First-principles data

* RhNiZnGa (space group F-43m, #216), +2.4% biaxial strain parallel to (110): DFT-PBEsol density of states within about 0.2 eV of the Fermi level 0.481 states/eV per atom, mean Fermi velocity 4.701 10⁵ m/s, energy relative to the unstrained cell 10.76 meV/atom, mean in-plane stress, positive in tension 5.626 GPa
* a-Ge–As–Sb–Te (33 at.% Ge, 30 at.% As, 6 at.% Sb and 31 at.% Te): r2SCAN+rVV10 (remark: a learned potential made the glass) harmonic heat capacity (100 K) 0.196 J/(g K), harmonic heat capacity (150 K) 0.229 J/(g K), harmonic heat capacity (200 K) 0.244 J/(g K), harmonic heat capacity (250 K) 0.252 J/(g K), harmonic heat capacity (300 K) 0.256 J/(g K), harmonic heat capacity (400 K) 0.261 J/(g K)
* SrTiCu (space group I4/mmm, #139): DFT-r2SCAN net magnetic moment 0.06 μB/atom
* LiFeAs2O7 (space group C2, #5): r2SCAN+U field gradient Vzz (Li) 0.191 ×10²¹ V/m², field gradient's asymmetry (Li) 0.69, quadrupole coupling size (Li) 0.184 MHz, highest NQR line (Li) 0.099 MHz, field gradient Vzz (Fe) 1.81 ×10²¹ V/m², field gradient's asymmetry (Fe) 0.36
* Sc5Ga2Si (space group I4/mcm, #140): DFT-r2SCAN magnetisation 0.066 T, spin polarisation at Fermi level 53 %
* Ru0.233Rh0.767Al (space group Pm-3m), random alloy: DFT-r2SCAN mixing energy -48.6 meV/atom, interaction parameter -0.543 eV per shared site, density 8.16 g/cm³, volume above Vegard's law -0.3 %
* Nb2SiTe4 (space group P21/c, #14), substitutional Br impurity at the Te site, at (0.12, 0.73, 0.88) on a 4e lattice site: r2SCAN+rVV10 with HSE06 band edges unpaired electrons (charge +1) 0.00, unpaired electrons (charge 0) 1
* Co2GeAs(100) surface (space group P21/c, #14), non-spin-polarized: DFT-PBEsol work function 4.79 eV
* BeHg5Se4Te2 (space group P3m1, #156): DFT-PBEsol bulk modulus 49 GPa
* BiSe2 (space group C2/m), Sb on Se's site, site 4i at 0.39 0 0.93, in the growth that favours it most: r2SCAN+rVV10 with HSE06 band edges (remark: further charges may be stable) formation energy with Fermi level in mid gap 1.63 eV
* Li3SrTcN3 (space group R-3, #148): DFT-HSE06 theoretical band gap 1.61 eV
* HfAuGa (space group P-6m2, #187): DFT-r2SCAN states at Fermi level with spin-orbit coupling 0.29 per eV per atom
* Cs2LiFeH6 (space group P-3m1, #164): DFT-r2SCAN theoretical least direct gap 1.31 eV
* Pd13Ge2 (space group P-1), (1-21) surface, ending in Pd13Ge2 over Pd13Ge2: DFT-r2SCAN surface energy 1.42 J/m2
* AgAsSe2 (space group R-3m, #166), conduction-band electrons: HSE06 + SOC highest power factor over relaxation time (300 K) 25 ×10¹⁰ W/(m K² s), highest power factor over relaxation time (600 K) 81 ×10¹⁰ W/(m K² s), highest power factor over relaxation time (900 K) 150 ×10¹⁰ W/(m K² s)
* W2TiMoTe8 (space group P3m1, #156): r2SCAN+rVV10 lattice constant a 3.585 Å, lattice constant c 28.25 Å
* InAl4SbAs4 (space group Imm2, #44): DFT-PBEsol volume 25.0 Å³/atom
* Li2AgOsCl8 (space group P-1, #2): r2SCAN+rVV10 electrons per atom (filled shells, Ag 4d) 9.7, band centre from the valence band top (filled shells, Ag 4d) -2.56 eV, electrons per atom (filled shells, Os 5d) 5.9, band centre from the valence band top (filled shells, Os 5d) -4.19 eV, electrons per atom (filled shells, Cl 3p) 5.4, band centre from the valence band top (filled shells, Cl 3p) -3.01 eV
* InAlSe2 (space group Pmn21): DFT-PBEsol hole mass (harmonic mean over directions) 0.309 m_e, shear modulus (Hill average) 21.59 GPa, Young's modulus (Hill average) 53.13 GPa, highest zone-centre vibration of the computed cell 368.0 cm⁻¹, Poisson's ratio (Hill average) 0.231, longitudinal speed of sound in a polycrystal 3.431 km/s
* diamond(111)/trimolybdenum silicide interface: DFT-r2SCAN interface energy 3.42 J/m²
* SrCaCuS3 (space group Cmcm, #63): DFT-HSE06 theoretical least direct gap 0.82 eV
* CoBe2 (space group Cmcm): DFT-r2SCAN interband ε2 (0.5 eV) 24, interband ε2 (0.75 eV) 31, interband ε2 (1 eV) 28, interband ε2 (1.25 eV) 24, interband ε2 (1.5 eV) 18, interband ε2 (2 eV) 20
* K2HgHCl5 (space group Cmc21, #36): r2SCAN+rVV10 formation energy -1.45 eV/atom
* AgMg(SO4)2 (space group P21/c, #14): DFT-r2SCAN largest spin moment within a sphere 0.47 μB, mean spin splitting in the top 1 eV of filled states 0.015 eV, mean spin splitting in the bottom 1 eV of empty states 0.007 eV, best other order less best altermagnet 0.0 meV per magnetic atom
* Lu5Pd2Sb (space group I4/mcm, #140): DFT-r2SCAN volume 23.7 Å³/atom
* Ca2TiSnSi2O10 (space group P-1, #2): DFT-r2SCAN vibrational free energy (50 K) 80 meV/atom, vibrational free energy (100 K) 79 meV/atom, vibrational free energy (200 K) 72 meV/atom, vibrational free energy (298 K) 58 meV/atom, vibrational free energy (600 K) -18 meV/atom, vibrational free energy (1000 K) -172 meV/atom
* CsRb2PaCl8 (space group P2/m, #10): r2SCAN+rVV10 field gradient Vzz (Cs) -13.8 ×10²¹ V/m², field gradient's asymmetry (Cs) 0.43, quadrupole coupling size (Cs) 1.15 MHz, highest NQR line (Cs) 0.241 MHz, field gradient Vzz (Rb) 5.33 ×10²¹ V/m², field gradient's asymmetry (Rb) 0.55
* La2Pd17 (space group R-3m, #166): DFT-r2SCAN resistivity times mean free path along worst axis 16.0 ×10⁻¹⁶ Ω m²
* ZnInAlTe2Se2 (space group P1): DFT-HSE06 theoretical least direct gap 2.11 eV, theoretical band gap with spin-orbit coupling 1.96 eV, theoretical least direct gap with spin-orbit coupling 1.96 eV
* Na3AuO2 (space group P42/mnm, #136): DFT-r2SCAN isochoric specific heat at 298 K 0.437 J/(g K)
* Ba6IrP2Br3 (space group C2/m, #12), 193Ir Mössbauer parameters: r2SCAN+rVV10 isomer shift against Ir metal (Ir) 3.32 mm/s
* Sc3CS2(010) surface (space group Immm, #71), top layer Sc3CS2, then Sc3CS2: DFT-r2SCAN work function 2.87 eV